First-principles data

r²SCAN run on ZrTaC₂ (space group P4/mmm, #123) finished: logarithmic mean energy of the phonons that couple in r2SCAN = 24.8 meV, London penetration depth without defects in r2SCAN = 40 nm, coherence length without defects in r2SCAN = 113 nm, spread of the superconducting gap over the Fermi surface in r2SCAN = 72 %, product of λ and the phonons' mean square energy in r2SCAN = 1189 meV²